DFT results

Crystal & Symmetry & Method & Result \\
\hline
triclinic Bi₂MnCrO₆ & P1 & r2SCAN+U & mean spins with what they induce (Mn) 4 μB; mean spins with what they induce (Cr) 3 μB \\
cubic CrAl₁₀ & Fd3̄m & DFT (r2SCAN) & mean spins with what they induce (Cr) 1.19 μB \\
MgNiAl4O8 & R3m & r2SCAN+U & mean spins with what they induce (Ni) 2 μB \\
triclinic CuMn₂(PO₄)₂ & P1̄ & r2SCAN+U & mean spins with what they induce (Cu) 1 μB; mean spins with what they induce (Mn) 5 μB \\
Mn2MoGe & I4/mmm & DFT (r2SCAN) & mean spins with what they induce (Mn) 2.85 μB \\
rhombohedral Sc₄CoNi₂Pd & R3̄m & DFT (r2SCAN) & mean spins with what they induce (Co) 1.07 μB \\
monoclinic Na₃CrRh₂Se₆ & C2/m & DFT (r2SCAN) & mean spins with what they induce (Cr) 3 μB \\